Calculated properties

| Crystal | Space group | Theory | Remark | Result |
|---|---|---|---|---|
| Pt4CoCuAl6 | No. 139 | LAK | - | DOS near EF (about ±0.4 eV) 0.340 states/eV per atom |
| AuSn(10-11) (P63/mmc)/cadmium sulfide (10-10) (P63mc) stack | - | r2SCAN+rVV10 with HSE06 band edges | this method failed a lab check: a barrier's change between two metals on one substrate | n-type barrier height 0.720 eV; p-type barrier height 1.47 eV |
| RbBi(SCN)4 | No. 18 | r2SCAN | - | RMS atomic displacement (Rb, a axis, 298 K) 0.188 angstrom; rms displacement u_rms of Rb along [010] at T = 298 K 0.199 angstrom; rms displacement of Rb along c at 298 K 0.207 angstrom; RMS atomic displacement (Bi, a axis, 298 K) 0.139 angstrom; rms displacement u_rms of Bi along [010] at T = 298 K 0.125 angstrom; rms displacement of Bi along c at 298 K 0.148 angstrom |
| TiV2O4 | P2/m | r2SCAN+U | - | modulus of elasticity in shear 92 GPa; Young's modulus 226 GPa |
| lanthanum oxybromide (001) (P4/nmm)/gold(100) (Fm-3m) interface | - | r2SCAN+rVV10 | an idealized interface; this method failed its lab check | relaxed-ion inverse interface capacitance 2.8 m²/F; relaxed-ion interfacial contribution to the equivalent oxide thickness 1.0 angstrom |
| CrZrF6 | No. 139 | r2SCAN+U | - | mean Bader atomic volume of chromium 10.5 Å^3; mean Bader atomic volume of zirconium 9.9 Å^3; mean Bader atomic volume of fluorine 16.8 Å^3 |
| La4SbAs2S | No. 74 | r2SCAN+rVV10 | - | C_abs/V of a small sphere in water (400–700 nm) 10 μm²/μm³; C_abs/V of a small sphere in water (700–1350 nm) 4.9 μm²/μm³ |
| Cs2UO2F4 | C2/m | r2SCAN | - | me*[001] 48 mₑ |
| Hf0.95Al0.05O1.975 glass | - | r2SCAN+rVV10 | a learned potential made the glass | vibrational specific heat (harmonic, T = 100 K) 0.116 J/g·K; vibrational specific heat (harmonic, T = 150 K) 0.172 J/g·K; vibrational specific heat (harmonic, T = 200 K) 0.217 J/g·K; vibrational specific heat (harmonic, T = 250 K) 0.251 J/g·K; vibrational specific heat (harmonic, T = 300 K) 0.276 J/g·K; vibrational specific heat (harmonic, T = 400 K) 0.308 J/g·K |
| SrLaIn2 | No. 47 | r2SCAN | - | L* value 82; a* -4; CIELAB b* 5; metric chroma C*ab 6 |
| CsRb2KS2 | No. 115 | PBEsol | - | calculated minimum direct band gap 2.062 eV |
| InB4N4P | No. 160 | r2SCAN | - | frequency of the lowest Γ-point optical mode (negative values denote imaginary frequencies) 47.94 cm-1 |